DFT results

formula; symmetry; case; theory; remark; result
Ca₂AgAu₄Si₃; No. 115; -; DFT-r2SCAN; -; "ε″ (interband, 3 eV) 9.7; ε″ (interband, 5 eV) 5.6"
Co₂Si (100) grown on MoSi₂ (001); -; -; r2SCAN+rVV10; -; "work of separation 5.11 J/m²; minimum interfacial distance 2.16 Å; ΔΦ (film relative to the substrate) -0.553 eV"
Ba₂Mg₃InGe₄; No. 115; -; DFT-r2SCAN; -; cell volume per atom 25.2 A^3/atom
DyBi₂O₄Cl; No. 123; at 300 K; DFT-r2SCAN; -; "v_median of heat carriers along the axis of largest κ 2.0 km/s; κ-weighted median phonon lifetime for transport along the most conductive direction 13 ps"
Hf₂Ir₅Ge; No. 55; -; DFT-r2SCAN; -; interband ε2 averaged over 800–2500 nm 27
Fe₅B₂(100); No. 65; 7.2 Å film; DFT-HSE06; -; work function 4.01 eV
Y₂ScZrAs₄; No. 10; -; DFT-r2SCAN; -; "400–700 nm absorption cross section per volume of a sphere in water in the small-particle limit 12 μm²/μm³; 700–1350 nm absorption cross section per volume of a sphere in water in the small-particle limit 7.4 μm²/μm³"
Y₃BiO₇; No. 63; at 300 K; DFT-r2SCAN; -; "κL along a in a single 100 nm grain 2.0 W/m-K; lattice thermal conductivity along the b axis within a single 100 nm grain 1.7 W/m-K; lattice thermal conductivity κL of an individual 100 nm crystallite along the c axis 2.4 W/m-K"
amorphous Hf59Ti23Zr10Al8 oxide; -; -; r2SCAN+rVV10; a learned potential made the glass; "density ρ 7.552 g/cm³; Young modulus 148.658 GPa; average cation coordination number 6.256; avg. bond length 2.063 Å; energy of formation ΔEf -3.590 eV per atom"
Tl₂SrSe₂; No. 166; -; HSE06+D3; -; cell volume per atom 30.2 A^3/atom
ordered CaMg₀.₅Zn₀.₅Bi₂; No. 119; -; r2SCAN+rVV10; -; "Mg quadrupolar coupling magnitude 1.58 MHz; highest Mg NQR frequency 0.473 MHz; principal EFG component Vzz at the Zn site 0.11 ×10²¹ V/m²; EFG asymmetry parameter η at the Zn site 0.00; Zn quadrupolar coupling magnitude 0.327 MHz; highest Zn NQR frequency 0.098 MHz"
AgZn₂InSe₄; No. 121; temperature: 300; Boltzmann equation in PET-MAD, on a structure that the potential relaxed and DFT didn't; -; "directionally averaged lattice contribution to the thermal conductivity at 300 K (MLFF + BTE) 2.24 W/m-K; MLIP-BTE lattice thermal conductivity κL in the best-conducting direction at 300 K 2.35 W/m-K; κL along the lowest-κ direction at 300 K (MLIP, BTE) 2.02 W/m-K; ratio of κL along the most conductive direction to that along the least conductive at 300 K (Boltzmann transport, ML interatomic potential) 1.16; mean lattice contribution to the thermal conductivity at 300 K with all elements monoisotopic (Boltzmann equation, machine-learnt potential) 2.26 W/m-K; average phonon linewidth as a percentage of frequency at 300 K from a BTE calculation with a machine learning potential (MLP) 2.69 %"